{"compound": "InP0.625As0.375/Al0.0625In0.9375P interface on a (001) InP substrate", "method": "HSE06 + spin-orbit coupling", "electron barrier from the first layer into the second [eV]": 0.255, "hole barrier from the first layer into the second [eV]": 0.273, "calculated first layer's gap [eV]": 0.956, "calculated second layer's gap [eV]": 1.483}
{"compound": "Al0.8125In0.1875Sb/AlSb interface on a (001) In0.125Ga0.875Sb substrate", "method": "HSE06 + spin-orbit coupling", "electron barrier from the first layer into the second [eV]": 0.008, "hole barrier from the first layer into the second [eV]": 0.138, "calculated first layer's gap [eV]": 1.390, "calculated second layer's gap [eV]": 1.537}
{"compound": "InSb0.25As0.75/Ga0.875In0.125Sb interface on a (001) InAs substrate", "method": "HSE06 + spin-orbit coupling", "electron barrier from the first layer into the second [eV]": 0.771, "hole barrier from the first layer into the second [eV]": -0.366, "calculated first layer's gap [eV]": 0.063, "calculated second layer's gap [eV]": 0.468}
{"compound": "In0.375Ga0.625As0.125Sb0.875/Al0.5Ga0.5As0.0625Sb0.9375 interface on a (001) GaSb substrate", "method": "HSE06 + spin-orbit coupling", "electron barrier from the first layer into the second [eV]": 0.622, "hole barrier from the first layer into the second [eV]": 0.285, "calculated first layer's gap [eV]": 0.300, "calculated second layer's gap [eV]": 1.21}
{"compound": "β-Ga1.75Al0.25O3/β-Ga2O3 interface on a (001) β-Al0.5Ga1.5O3 substrate", "method": "a dielectric-dependent hybrid + spin-orbit coupling", "electron barrier from the first layer into the second [eV]": -0.185, "calculated first layer's gap [eV]": 5.348, "calculated second layer's gap [eV]": 5.150}
{"compound": "In0.75Ga0.25As/In0.375Al0.625As0.6875Sb0.3125 on In0.25Al0.75As(110)", "method": "HSE06 + spin-orbit coupling", "electron barrier from the first layer into the second [eV]": 0.671, "hole barrier from the first layer into the second [eV]": -0.0338, "calculated first layer's gap [eV]": 0.495, "calculated second layer's gap [eV]": 1.13}
{"compound": "Mg0.75Cd0.25Se/AlSb0.875P0.125 interface on a (110) GaSb substrate", "method": "HSE06 + spin-orbit coupling", "remark": "this method failed a lab check: barrier for electrons", "electron barrier from the first layer into the second [eV]": 0.701}
{"compound": "In0.9375Al0.0625As0.4375P0.5625/In0.5Al0.5As0.5Sb0.5 interface on a (001) GaAs0.125Sb0.875 substrate", "method": "HSE06 + spin-orbit coupling", "electron barrier from the first layer into the second [eV]": 0.565, "hole barrier from the first layer into the second [eV]": -0.361, "calculated first layer's gap [eV]": 0.846, "calculated second layer's gap [eV]": 1.049}